According to r2SCAN+rVV10, CaLa5P6 (space group C2/m) has an electronic density of states at the Fermi level N(E$_{F}$) of 0.62 per eV per atom.
At the DFT-r2SCAN level, the titanium nickel palladium antimonide Ti$_{3}$Ni$_{2}$Pd$_{2}$Sb$_{4}$ (space group No. 6) shows an electronic density of states at the Fermi level N(E$_{F}$) of 0.24 per eV per atom.
According to DFT-r2SCAN, the barium palladium phosphide Ba$_{2}$Pd$_{3}$P$_{3}$ (space group No. 71) has an electronic density of states at the Fermi level N(E$_{F}$) of 0.32 per eV per atom.
According to DFT-r2SCAN, ZnVGd$_{2}$As$_{2}$O$_{2}$ (space group No. 115) has an electronic density of states at the Fermi level N(E$_{F}$) of 0.31 per eV per atom.
At the DFT-r2SCAN level, the strontium ruthenium tantalum oxide Sr$_{2}$RuTaO$_{6}$ (space group No. 12) shows an electronic density of states at the Fermi level N(E$_{F}$) of 0.27 per eV per atom.
At the DFT-r2SCAN level, Hf$_{2}$MoZn intermetallic (space group No. 123) shows an electronic density of states at the Fermi level N(E$_{F}$) of 0.86 per eV per atom.
At the DFT-r2SCAN level, Tb$_{2}$Ni$_{2}$Sn intermetallic (space group No. 127) shows an electronic density of states at the Fermi level N(E$_{F}$) of 0.55 per eV per atom.
According to DFT-r2SCAN, MnAg$_{2}$AsS$_{4}$ (space group No. 82) has an electronic density of states at the Fermi level N(E$_{F}$) of 0.019 per eV per atom.
At the DFT-r2SCAN level, Ca3Au2Ga7 (space group R-3m) shows an electronic density of states at the Fermi level N(E$_{F}$) of 0.35 per eV per atom.
At the DFT-r2SCAN level, TaNb$_{6}$Zn intermetallic (space group No. 38) shows an electronic density of states at the Fermi level N(E$_{F}$) of 1.06 per eV per atom.
At the DFT-r2SCAN level, BaAg$_{2}$Al intermetallic (space group No. 194) shows an electronic density of states at the Fermi level N(E$_{F}$) of 0.53 per eV per atom.
At the DFT-r2SCAN level, BaPd$_{3}$Ga$_{2}$ intermetallic (space group No. 191) shows an electronic density of states at the Fermi level N(E$_{F}$) of 0.22 per eV per atom.